GGA-PBEsol predicts that arsenopyrite (iron arsenic sulfide) has a unit cell volume of 166.6 Å³, a number of atoms in the cell of 12 and a volume per atom of 13.88 Å³.

GGA-PBEsol gives TlMnSbI6 in P312 a volume of the conventional unit cell of 362.0 Å³ and a number of atoms in the cell of 9.

HSEsol gives chalcopyrite silver aluminum telluride a cell volume (Z = 4) of 477.0 Å³ and a volume per atom of 29.81 Å³.

r²SCAN gives CaMgGe4O10 in Pmc21 a unit cell volume (32 atoms) of 336.3 Å³.

HSE gives Ni4LiCu in P2/m (remark: doubtful) a cell volume (6 atoms) of 69.07 Å³.

r²SCAN gives ScAgZrS4 in Imma a cell volume of 618.7 Å³ and a number of formula units Z of 4.

r²SCAN gives UCuSn in P63/mmc a volume of the unit cell (6 atoms) of 136.3 Å³.

r²SCAN+rVV10 gives Nb3Ru2Mo3 in Immm a unit cell volume (16 atoms) of 253.6 Å³.

r²SCAN predicts that Sc6OsTe2 in P-62m has a volume of the unit cell (9 atoms) of 200.0 Å³ and a volume per atom of 22.22 Å³.

PET-OMat-S (machine-learned potential) predicts that LaPt2GeSi in Pmm2 has a volume of the conventional unit cell of 191.2 Å³, a number of formula units Z of 2 and a volume per atom of 19.12 Å³.

r²SCAN+rVV10 gives hydrogen fluoride (HF) in Cmcm a cell volume (Z = 4) of 66.40 Å³.

r²SCAN predicts that HfZrAu8 in P4/m has a cell volume V of 179.2 Å³, a number of formula units Z of 1 and a volume per atom of 17.92 Å³.

BEEF-vdW gives Ca2PtBi3 in R32 (remark: doubtful: this method may have relaxed the cell to another structure than the given one) a unit cell volume (hexagonal axes) of 1170 Å³, a number of formula units Z of 6 and a volume per atom of 32.51 Å³.

SevenNet-0 (machine-learned potential) gives CsRb2ReO4 in P-421m a conventional cell volume of 386.7 Å³ and a number of atoms in the cell of 16.

GGA-PBEsol gives HfTi2Mo2N5 in R-3m a volume of the unit cell (hexagonal axes) of 298.4 Å³ and a number of atoms in the cell of 30.

r²SCAN predicts that LaNbO4 in C2/c has a unit-cell volume (48 atoms) of 666.7 Å³.

r²SCAN gives Sc2IrCu in P4/mmm a conventional cell volume of 67.12 Å³ and a number of atoms in the cell of 4.

r²SCAN+D3(BJ) gives cadmium chloride (CdCl2) in R-3m a cell volume (hexagonal axes) of 222.2 Å³, a number of atoms in the cell of 9 and a volume per atom of 24.68 Å³.

AM05 predicts that MgRh2AgB in P4/mmm has a unit cell volume (5 atoms) of 69.94 Å³.

r²SCAN+rVV10 gives Ca3Sc2Si3O12 in Ia-3d a unit cell volume (160 atoms) of 1819 Å³.

PET-OMat-S (machine-learned potential) predicts that PbSi4C5 in R3m has a unit cell volume (hexagonal axes) of 358.1 Å³ and a number of atoms in the cell of 30.

MACE-MPA-0 (machine-learned potential) predicts that W2NbC2Si in Amm2 has a volume of the conventional unit cell (12 atoms) of 149.7 Å³ and a volume per atom of 12.47 Å³.

HSEsol predicts that TlAlSiTe4 in P2 has a cell volume V of 236.0 Å³ and a number of formula units Z of 1.

PET-MAD-S 1.6 (machine-learned potential) gives SrInAlTeSe3 in Aem2 a cell volume (Z = 4) of 857.4 Å³.

r²SCAN+rVV10 predicts that KBa2Ge3SbSe in Fmm2 has a volume of the conventional unit cell (64 atoms) of 2032 Å³ and a volume per atom of 31.75 Å³.

r²SCAN predicts that Ba2Ag3Ga4Al in P-4m2 has a unit-cell volume of 232.2 Å³, a number of atoms in the cell of 10 and a volume per atom of 23.22 Å³.

GGA-PBEsol predicts that Cs2PoSeS in Imm2 has a unit cell volume (10 atoms) of 353.1 Å³ and a volume per atom of 35.31 Å³.

HSE predicts that ZrPd2Mg in P63/mmc has a volume of the conventional unit cell (8 atoms) of 142.7 Å³ and a volume per atom of 17.84 Å³.

HSEsol predicts that K2AgIn3Se6 in C2/c has a unit cell volume of 2857 Å³ and a number of formula units Z of 8.

PET-OMAD-S+D3(BJ) (machine-learned potential) predicts that SI in Aea2 has a conventional cell volume (Z = 8) of 442.1 Å³.

GGA-PBEsol predicts that ZrCuGeAs in P4/nmm has a cell volume (Z = 2) of 129.8 Å³ and a volume per atom of 16.23 Å³.

rVV10 gives TaNbO2I4 in Cm a cell volume V (16 atoms) of 439.5 Å³.